Computed values

cadmium tin diarsenide in R$\bar{3}$m, (11$\bar{2}$0) slab, slab thickness = 8.0 Å by optB88-vdW → work function φ 4.84 eV
Th3Rh in Pnma, (110) surface by r2SCAN → work function φ 3.32 eV
ordered Hf$_{0.75}$Ti$_{0.25}$C in R$\bar{3}$m, (11$\bar{2}$0) slab, slab thickness = 6.4 Å by LDA → work function φ 3.63 eV
Mn2NiAuSb2 in R3m, (11-20) surface, 4.3 Å film by PBE → work function φ 4.22 eV